| formula | symmetry | method | result |
|---|---|---|---|
| Cu5Zn4Pb | P4/mmm | PET-OMAD-S (machine-learned potential) | unit-cell volume 138.8 Å³; number of atoms in the cell 10; volume per atom 13.88 Å³ |
| In8Te2Se3S3 | P3m1 | PBE+D3(BJ)+SOC | volume of the conventional unit cell 470.7 Å³; number of formula units Z 1 |
| TiVO4 | I41md | r2SCAN+U | unit cell volume 243.1 Å³; number of atoms in the cell 24 |
| GeSnO3 | Amm2 | DFT (PBE) | conventional cell volume (10 atoms) 139.0 Å³ |